{"formula": "CaTa2O6", "sg": "Pnma", "case": "holes", "xc": "r2SCAN with spin–orbit coupling", "remark": "The holes are so heavy that they may hop rather than move in bands, which the calculation assumes", "peak relaxation-time-normalized power factor at 600 K [×10¹⁰ W/(m K² s)]": 15, "peak relaxation-time-normalized power factor at 900 K [×10¹⁰ W/(m K² s)]": 18}
{"formula": "Sc2Te3", "sg": "C2/m", "case": "at 300 K", "xc": "r2SCAN+rVV10", "single-grain lattice thermal conductivity κl (a axis, 100 nm grain) [W/m·K]": 2.7, "single-grain lattice thermal conductivity κl (b axis, 100 nm grain) [W/m·K]": 2.3, "lattice thermal conductivity κL of an individual 100 nm crystallite along the c axis [W/m·K]": 2.0}
{"formula": "NiPd₄", "sg": "#166", "xc": "r²SCAN", "plasma energy ħω_p [eV]": 6.20, "Fermi-surface rms average of vF [×10⁵ m/s]": 5.18, "electrical resistivity times electron MFP [×10⁻¹⁶ Ω m²]": 8.11, "minimum unscreened plasma frequency [eV]": 4.80, "ħω_p (max) [eV]": 6.79, "ρλ product along the best axis [×10⁻¹⁶ Ω m²]": 6.51}
{"formula": "AgAlSnTe₄", "sg": "#82", "case": "electrons as charge carriers", "xc": "HSE06 with spin–orbit coupling", "peak relaxation-time-normalized power factor at 300 K [×10¹⁰ W/(m K² s)]": 4.7, "peak relaxation-time-normalized power factor at 600 K [×10¹⁰ W/(m K² s)]": 14, "peak relaxation-time-normalized power factor at 900 K [×10¹⁰ W/(m K² s)]": 22}
{"formula": "KPbBiCl6", "sg": "P-31c", "xc": "r2SCAN+rVV10", "K 3p orbital occupancy per atom": 6.0, "occupied K 3p band centre relative to the VBM [eV]": -11.64, "Pb 6s orbital occupancy per atom": 2.0, "occupied Pb 6s band centre relative to the VBM [eV]": -5.71, "Pb 6p orbital occupancy per atom": 1.2, "Bi 6s orbital occupancy per atom": 2.0}
{"formula": "GaRuSbO₆", "sg": "#102", "case": "T/K = 600", "xc": "r²SCAN", "frequency at 50% cumulative lattice thermal conductivity [cm⁻¹]": 99, "frequency at 90% cumulative lattice thermal conductivity [cm⁻¹]": 231}
{"formula": "Rb₂Sc₂Sb₂S", "sg": "#139", "xc": "r2SCAN+rVV10", "EFG Vzz (S) [×10²¹ V/m²]": -0.87, "quadrupole asymmetry parameter for sulfur": 0.00, "S quadrupolar coupling magnitude [MHz]": 1.45, "highest-frequency S NQR line [MHz]": 0.726}
{"formula": "K₃MgZn₂Sb₃O₁₂", "sg": "#5", "xc": "PBEsol", "remark": "doubtful", "hole eff. mass (directional harmonic avg.) [m_e]": 4.193}
{"formula": "GaAlP2", "sg": "P-4m2", "case": "Si on Ga's site, in the growth that favours it most", "xc": "r2SCAN with HSE06 band edges", "defect formation enthalpy with the Fermi energy at midgap [eV]": 0.06}
{"formula": "Ti₂Os₃P₂", "sg": "#160", "xc": "PBEsol", "compression modulus [GPa]": 245}
{"formula": "NaAsS₂", "sg": "#14", "xc": "r2SCAN with spin–orbit coupling", "undoped thermopower S at 900 K with relaxation time inversely proportional to the DOS [μV K⁻¹]": -897}
{"formula": "Y5PdAl4", "sg": "P4/mmm", "xc": "r²SCAN", "G [GPa]": 35.7, "elastic modulus (E) [GPa]": 91.6, "ν": 0.28, "volumetric mass density [g/cm3]": 4.76, "B [GPa]": 70.8, "elastic anisotropy index Aᵁ": 1.8}
{"formula": "Ni₃GaAs₃", "sg": "#8", "xc": "r2SCAN+rVV10", "volumetric mass density [g/cm3]": 7.81, "energy above the convex hull of competing phases [meV atom⁻¹]": 101, "cohesive energy of the solid [eV/atom]": 4.10, "D(EF) [per eV per atom]": 0.40}
{"formula": "C₁₂H₈Ag₂FeN₈", "sg": "#15", "xc": "HSE06", "computed smallest direct gap [eV]": 3.13, "computed band-gap energy (incl. SOC) [eV]": 3.09}
{"formula": "Ta₃SiC", "sg": "#63", "xc": "r²SCAN", "linear thermal expansion coefficient αa at 300 K [10⁻⁶/K]": 2.6, "αb (300 K) [10⁻⁶/K]": 7.8, "coefficient of thermal expansion (CTE) in the c direction at 300 K [10⁻⁶/K]": 6.5}
{"formula": "AlN (0001̄) with a ScSi overlayer", "xc": "r2SCAN with HSE06 band edges", "remark": "this method failed its lab check", "ΦBn [eV]": 2.81, "ΦBp [eV]": 2.80}